Task: estimate the r²SCAN with HSE06 band edges result for H at an interstitial site in pyrite-type PtAs2 (at the defect's most favorable μ limit).
Answer: formation energy with the Fermi level at midgap 1.94 eV

Q: What does r²SCAN with HSE06 band edges give for a Br-for-Se substitution in B2 Ba1 Se6 (Cmce, orthorhombic) (8f site at (0, 0.1, 0.36), most favorable growth conditions for the defect) (remark: further charges may be stable)?
A: The formation energy with the Fermi level at midgap is 1.47 eV.

Q: What does r²SCAN+rVV10 with HSE06 band edges give for a F-for-Se substitution in S5 Se1 Sr6 (C2/m, monoclinic) (at the defect's most favorable μ limit)?
A: The formation energy with the Fermi level at midgap is -0.36 eV.

Q: What does r²SCAN with HSE06 band edges give for Ca on Sr's site in SrCa5S6 (C2/m) (in the growth that favours it most)?
A: The formation energy with the Fermi level at midgap is -0.09 eV.

Q: What does r²SCAN with HSE06 band edges give for In on Cd's site in CdSO4·H2O (P21/c) (in the growth that favours it most)?
A: The formation energy with the Fermi level at midgap is 0.26 eV.

Q: What does r²SCAN+rVV10 with HSE06 band edges give for a F-for-Te substitution in wurtzite ZnTe (P63mc, hexagonal) (at the defect's most favorable μ limit)?
A: The formation energy with the Fermi level at midgap is 2.03 eV.

Q: What does r²SCAN+rVV10 with HSE06 band edges give for Sb on In's site in InSb2S4Cl (C2/m) (in the growth that favours it most) (remark: further charges may be stable)?
A: The formation energy with the Fermi level at midgap is 0.03 eV.

Q: What does r²SCAN with HSE06 band edges give for a Mg vacancy in magnesium tungsten oxide Mg3WO6 (R-3, rhombohedral) (at the defect's most favorable μ limit)?
A: The formation energy with the Fermi level at midgap is 1.98 eV.

Task: estimate the r²SCAN with HSE06 band edges result for an Al vacancy in strontium aluminum niobium oxide Sr4AlNbO8 (P21/c, monoclinic) (at the defect's most favorable μ limit) (remark: further charges may be stable).
Answer: formation energy with the Fermi level at midgap 1.98 eV

Task: estimate the r²SCAN with HSE06 band edges result for a N-for-O substitution in scheelite-type ScVO4 (I41/a, tetragonal) (at the defect's most favorable μ limit) (remark: further charges may be stable).
Answer: formation energy with the Fermi level at midgap 3.55 eV

Task: estimate the r²SCAN with HSE06 band edges result for a N-for-O substitution in magnesium molybdenum oxide Mg2Mo3O8 (P63mc, hexagonal) (lattice site 2a (0 0 0.05), growth environment most favourable for its incorporation).
Answer: formation energy with the Fermi level at midgap 1.29 eV

Task: estimate the r²SCAN with HSE06 band edges result for a P interstitial in Be1 Ge1 P2 (I-42d, tetragonal) (at the defect's most favorable μ limit).
Answer: formation energy with the Fermi level at midgap 3.81 eV

Task: estimate the r²SCAN+rVV10 with HSE06 band edges result for an Al vacancy in Al1 Cd1 Sb1 Te1 (R3m, rhombohedral) (at the defect's most favorable μ limit) (remark: further charges may be stable).
Answer: formation energy with the Fermi level at midgap 2.19 eV

Task: estimate the r²SCAN+rVV10 with HSE06 band edges result for a Pb vacancy in C6H6N4O3Pb (P-1, triclinic) (equilibrated with the crystal's decomposition phases) (remark: further charges may be stable).
Answer: formation energy with the Fermi level at midgap 3.80 eV

Task: estimate the r²SCAN with HSE06 band edges result for an O vacancy in molybdenum oxide MoO3 (Pna21, orthorhombic) (lattice site 4a (0.25 0.77 0.54), growth environment most favourable for its incorporation) (remark: further charges may be stable).
Answer: formation energy with the Fermi level at midgap -0.92 eV

Q: What does r²SCAN with HSE06 band edges give for a F-for-Se substitution in S1 Se1 Zn2 (P3m1, trigonal) (at the defect's most favorable μ limit)?
A: The formation energy with the Fermi level at midgap is 0.86 eV.

Q: What does r²SCAN with HSE06 band edges give for interstitial H in V2O3(SeO4)2 (C2/c) (in equilibrium with the phases into which the crystal would decompose)?
A: The formation energy with the Fermi level at midgap is 0.19 eV.

Q: What does r²SCAN with HSE06 band edges give for a S vacancy in mercury zinc sulfide HgZnS2 (Pmn21, orthorhombic) (lattice site 2a (0 0.11 0.61), growth environment most favourable for its incorporation)?
A: The formation energy with the Fermi level at midgap is 0.74 eV.

Task: estimate the r²SCAN with HSE06 band edges result for Ag vacancy in Ag2Zr(SeO3)2F2 (Cmce) (site 8e at 0.25 0.23 0.25, in equilibrium with the phases into which the crystal would decompose) (remark: further charges may be stable).
Answer: formation energy with the Fermi level at midgap -0.25 eV

Q: What does r²SCAN with HSE06 band edges give for an O vacancy in Ag1 Al1 Ge2 O6 (C2/c, monoclinic) (Wyckoff site 8f, x = 0.12, y = 0.11, z = 0.69, chemical potentials fixed by the decomposition phases) (remark: further charges may be stable)?
A: The formation energy with the Fermi level at midgap is 2.86 eV.

Task: estimate the r²SCAN with HSE06 band edges result for a N-for-O substitution in Ba1 O10 Sc2 Si3 (P21/m, monoclinic) (4f position, fractional coordinates 0.46, 0.14, 0.17, optimal growth conditions for forming this defect) (remark: further charges may be stable).
Answer: formation energy with the Fermi level at midgap 1.35 eV

Task: estimate the r²SCAN with HSE06 band edges result for interstitial H in MgCdO2 (R-3m) (in the growth that favours it most).
Answer: formation energy with the Fermi level at midgap 0.63 eV

Task: estimate the r²SCAN+rVV10 with HSE06 band edges result for a Zr-for-Bi substitution in Bi1 I1 O4 (Pca21, orthorhombic) (equilibrated with the crystal's decomposition phases).
Answer: formation energy with the Fermi level at midgap 1.58 eV

Q: What does r²SCAN with HSE06 band edges give for a Zr vacancy in calcium hafnium zirconium oxide Ca2HfZrO6 (P21/c, monoclinic) (at the defect's most favorable μ limit)?
A: The formation energy with the Fermi level at midgap is 2.49 eV.

Task: estimate the r²SCAN with HSE06 band edges result for S on F's site in Rb2PdF6 (Fm-3m) (in the growth that favours it most).
Answer: formation energy with the Fermi level at midgap 2.18 eV

Q: What does r²SCAN+rVV10 with HSE06 band edges give for a N vacancy in C20H14N2O8 (P-1, triclinic) (equilibrated with the crystal's decomposition phases) (remark: further charges may be stable)?
A: The formation energy with the Fermi level at midgap is 1.92 eV.

Q: What does r²SCAN with HSE06 band edges give for a Te-for-As substitution in lanthanum arsenide LaAs2 (Cc, monoclinic) (lattice site 4a (0.2 0.38 0.1), growth environment most favourable for its incorporation) (remark: further charges may be stable)?
A: The formation energy with the Fermi level at midgap is 0.20 eV.

Task: estimate the r²SCAN with HSE06 band edges result for a Co vacancy in Co1 P1 Se1 (Pbca, orthorhombic) (at the defect's most favorable μ limit) (remark: further charges may be stable).
Answer: formation energy with the Fermi level at midgap 2.75 eV

Task: estimate the r²SCAN with HSE06 band edges result for a Hf vacancy in barium hafnium titanium oxide Ba2HfTiO6 (P4mm, tetragonal) (at the defect's most favorable μ limit) (remark: further charges may be stable).
Answer: formation energy with the Fermi level at midgap 2.04 eV

Q: What does r²SCAN+rVV10 with HSE06 band edges give for a N-for-Se substitution in Ge1 Se4 Sr2 (Ama2, orthorhombic) (4b (0.25 0.08 0.81), allowed μ_i giving the lowest defect E_form)?
A: The formation energy with the Fermi level at midgap is 2.82 eV.

Q: What does r²SCAN with HSE06 band edges give for H at an interstitial site in magnesium zinc sulfide MgZn2S3 (Imm2, orthorhombic) (at the defect's most favorable μ limit)?
A: The formation energy with the Fermi level at midgap is 1.98 eV.

Task: estimate the r²SCAN with HSE06 band edges result for F on O's site in BaGeOF4 (Pbcm) (in the growth that favours it most).
Answer: formation energy with the Fermi level at midgap 0.42 eV